{"compound": "Cu2ScGaO4", "space_group": "P-3m1", "method": "DFT (r2SCAN)", "dNN(Cu–O) [angstrom]": 1.83, "dNN(Ga–O) [angstrom]": 2.03, "dNN(Sc–O) [angstrom]": 2.08}
{"compound": "Pt-Au-Sn compound Pt6AuSn", "space_group": "P4/mmm", "method": "DFT (r2SCAN)", "mean Bader atomic volume of platinum [Å³]": 16.6, "mean Bader atomic volume of gold [Å³]": 15.9, "mean Bader atomic volume of tin [Å³]": 13.0}
{"compound": "Hf-Co-Au compound Hf5Co2Au", "space_group": "I4/mcm", "method": "DFT (r2SCAN)", "(ρλ)_max (worst transport axis) [×10⁻¹⁶ Ω m²]": 24.8}
{"compound": "C34H38N4O2", "space_group": "P-1", "method": "r2SCAN+rVV10", "convex hull distance ΔE_hull [meV atom⁻¹]": 186, "cohesive energy of the solid [eV/atom]": 4.88, "ρ_calc [g/cm3]": 1.33}